SrHf4S8 (R-3m) / DFT (r2SCAN) / interband imaginary permittivity ε″ at 0.5 eV: 5.8 / interband imaginary permittivity ε″ at 0.75 eV: 1.0 / interband imaginary permittivity ε″ at 1 eV: 0.29 / interband imaginary permittivity ε″ at 1.25 eV: 0.08 / interband imaginary permittivity ε″ at 1.5 eV: 0.03 / interband imaginary permittivity ε″ at 2 eV: 0.05